DFT results

With r2SCAN, we obtain for YBe5 (P6/mmm) a density of 3.17 g/cm³, an energy above competing phases of 54 meV/atom, a cohesive energy of 3.98 eV/atom and a states at Fermi level of 0.26 per eV per atom.

With r2SCAN, we obtain for the rhenium boride Re₃B (C2/m) (nonmagnetic calculation) a density of 19.15 g/cm³, a cohesive energy of 7.43 eV/atom and a states at Fermi level of 0.50 per eV per atom. Experiment gives Re3B (orthorhombic, Cmcm) a density of 19.36 g/cm³ (theoretical density).